Calculated properties

Formula; Space group; Functional; Result
trigonal LiYMgAs₂; #156; HSE; "cell volume V 107.7 Å³; number of formula units Z 1"
orthorhombic Rb₂PtAuO₄; #38; r²SCAN; "cell volume V 348.5 Å³; number of atoms in the cell 16; volume per atom 21.78 Å³"
tetragonal FeCu₃; #123; GGA-PBE; "cell volume V (Z = 1) 47.55 Å³; volume per atom 11.89 Å³"
LaZn2; Imma; PBE+D3; cell volume V (12 atoms) 259.3 Å³
tetragonal Al₂CS; #115; GGA-PBEsol; cell volume V (Z = 1) 60.70 Å³
tetragonal CsPb₂Br₅; #140; r2SCAN+rVV10; "cell volume V 1071 Å³; number of formula units Z 4; volume per atom 33.46 Å³"
rhombohedral Sc₂TeO₆; #148; GGA-PBEsol; "cell volume V (hexagonal axes) 395.3 Å³; number of atoms in the cell 27; volume per atom 14.64 Å³"
trigonal NiCu₃In₂; #164; HSE; "cell volume V 87.96 Å³; number of formula units Z 1"
orthorhombic Mg₂Ni₂Ta₂O₉; #60; r2SCAN+U; cell volume V (Z = 4) 644.4 Å³
monoclinic CdAl₂Se₂S₂; #5; r²SCAN; cell volume V (14 atoms) 341.2 Å³
trigonal InYAl₄; #164; GGA-PBEsol; cell volume V (12 atoms) 235.4 Å³
trigonal MoAl₁₁; #162; r²SCAN; "cell volume V 187.4 Å³; number of atoms in the cell 12"
rhombohedral SnReF₆; #148; r²SCAN; cell volume V (hexagonal axes, Z = 3) 313.4 Å³
Sr3CaO4; Cmmm; AM05; "cell volume V 260.1 Å³; number of formula units Z 2"
MnFe2Ni; I4/mmm; PET-OMat-S (machine-learned potential); "cell volume V 90.63 Å³; number of atoms in the cell 8; volume per atom 11.33 Å³"
CrB-type YSi; -; HSE; "cell volume V 172.3 Å³; number of atoms in the cell 8"
tetragonal In₄AsPBi₂; #82; HISS; "cell volume V 503.5 Å³; number of formula units Z 2"
orthorhombic LuNbO₄; #65; SevenNet-0 (machine-learned potential); "cell volume V 157.6 Å³; number of atoms in the cell 12"
monoclinic CdInGaSe₂Te₂; #5; r²SCAN; "cell volume V (14 atoms) 440.6 Å³; volume per atom 31.47 Å³"
Rb2CaSnCl5Br; Amm2; LDA; cell volume V (Z = 2) 628.9 Å³
trigonal K₂SnF₆; #162; PET-OMat-S+D3(BJ) (machine-learned potential); "cell volume V 162.9 Å³; number of formula units Z 1"
TiV2Al; F-43m; r²SCAN; cell volume V (16 atoms) 242.9 Å³
tetragonal NiPtAl₂; #123; PET-OMat-S (machine-learned potential); cell volume V (Z = 1) 54.01 Å³
cubic SnTe; -; r²SCAN; "cell volume V 258.4 Å³; number of atoms in the cell 8; volume per atom 32.30 Å³"